According to DFT (PBEsol), Ir$_{3}$Pd$_{2}$Cu (No. 164) (at 3 GPa) has a density of states N(E) averaged over approximately E$_{F}$ ± 0.2 eV of 1.319 states/eV per atom.
According to r2SCAN meta-GGA, VIrCoAl (No. 216) has a density of states N(E) averaged over approximately E$_{F}$ ± 0.2 eV of 0.392 states/eV per atom, a mean carrier speed at the Fermi energy of 1.772 10⁵ m/s, a near-E$_{F}$ spin polarization of 99.49 % and a maximum site-projected spin moment of 1.547 Bohr magnetons.
At the TPSS level, In$_{2}$Ga$_{3}$As$_{3}$Bi$_{2}$ (No. 160) shows a density of states N(E) averaged over approximately E$_{F}$ ± 0.2 eV of 0.119 states/eV per atom.
According to DFT (PBEsol), TiAl2 (Cmmm) has a density of states N(E) averaged over approximately E$_{F}$ ± 0.2 eV of 0.444 states/eV per atom.